Calculated properties

film of tetragonal BaCu₂O₂ (100) on foordite SnNb₂O₆ (100)
functional: r2SCAN+rVV10 with HSE06 band edges
valence band lineup (film measured from the substrate): 0.919 eV
conduction band lineup (film measured from the substrate): 1.02 eV